1. orthorhombic dimanganese boride (No. 70): DFT (r2SCAN) unit cell volume (48 atoms) 439.7 Å³
2. PrGaSi (I41md): DFT (r2SCAN) volume of the unit cell (12 atoms) 258.1 Å³
3. monoclinic Ba4CuNiTi2O12 (No. 8): DFT (r2SCAN) unit-cell volume (Z = 2) 525.2 Å³
4. monoclinic TlHg5Br11 (No. 12): r²SCAN+rVV10 cell volume V 1056 Å³, number of formula units Z 2
5. tetragonal Sr8MnGe (No. 129): DFT (r2SCAN) volume of the conventional unit cell 945.8 Å³, number of formula units Z 2
6. monoclinic NiIrIn3 (No. 11): DFT (PBEsol) conventional cell volume 183.4 Å³, number of atoms in the cell 10
7. cubic Rb2MgCdF6 (No. 225): DFT (r2SCAN) unit-cell volume 602.8 Å³, number of formula units Z 4
8. monoclinic AuCuF6 (No. 5): DFT (PBEsol) cell volume V (16 atoms) 197.8 Å³
9. monoclinic EuAmZrVO6 (No. 8): r²SCAN+U unit cell volume (Z = 2) 255.0 Å³
10. tetragonal Ag2Cu2BiSb (No. 115): MACE-MPA-0 (machine-learned potential) unit cell volume 125.6 Å³, number of formula units Z 1, volume per atom 20.93 Å³
11. cubic spinel cadmium chromite: r²SCAN+U unit cell volume (56 atoms) 641.2 Å³, volume per atom 11.45 Å³
12. monoclinic FrTi2Cl7 (No. 11): r²SCAN+U+rVV10 unit cell volume (20 atoms) 540.6 Å³, volume per atom 27.03 Å³
13. rhombohedral Cs2Rb2CdP2 (No. 166): SCAN cell volume V (hexagonal axes, Z = 3) 900.4 Å³, volume per atom 42.88 Å³
14. Ra2EuTeO6 (Fm-3m): DFT (r2SCAN) cell volume V 656.4 Å³, number of formula units Z 4, volume per atom 16.41 Å³
15. spinel CdFe2O4 (Fd-3m): LAK cell volume V (56 atoms) 681.5 Å³
16. Sc2TiRu3Si3 (Amm2): DFT (r2SCAN) conventional cell volume 268.3 Å³, number of atoms in the cell 18